Simulation summary

Crystal	Symmetry	System	Method	Remark	Result
CdZn$_2$MgO$_4$	Pmmm	-	DFT-HSE06	doubtful: it includes the strain energy of another functional's geometry	formation energy referenced to the Pmmm phases of MgCd$_3$O$_4$ and MgZn$_3$O$_4$ 34.67 meV/atom
Zn0.875Mg0.125Se/Ge on Ge(110)	-	-	HSE06 + spin-orbit coupling	this method failed a lab check: barrier for electrons	CBM of Ge relative to Zn$_{0.875}$Mg$_{0.125}$Se -0.057 eV
(11$\bar{2}$0)-oriented Hg$_2$K$_2$AsSb surface	P3m1	slab thickness = 9.3 Å	DFT-r2SCAN	-	surface EA 2.92 eV
Ba3CoSb2O9	P63/mmc	-	DFT-HSE06	-	ε$_{inf}$ 3.81; refraction index 1.95; optical anisotropy Δn 0.033; reflectance in the transparent region below the gap 0.104; α$_e$ 25.0 Å³ per formula unit